Calculated properties

chalcopyrite AgGaS2 [I-42d] (temperature: 300) was studied in Boltzmann equation in r2SCAN, where its r2SCAN BTE lattice thermal conductivity at 300 K, averaged over x, y and z equals 1.04 W/m-K, its lowest directional κ_L at 300 K (r2SCAN, phonon BTE) equals 0.93 W/m-K and its ratio of maximum to minimum directional lattice thermal conductivity at 300 K from the Boltzmann transport equation with the r2SCAN functional equals 1.18. When it is measured, the thermal conductivity is 0.015 W/(cm K) (chalcopyrite). Mg2Sb [Fm-3m] was studied in LDA, where its calculated energy band gap equals 0.00 eV. Within PBEsol, CoOs3Al4 [Im-3m] is found to have a formation energy from the elements of -0.42 eV atom⁻¹. Rh5GaSn2 [I4/mcm] (no spin) was studied in r2SCAN, where its calculated energy band gap equals 0.00 eV.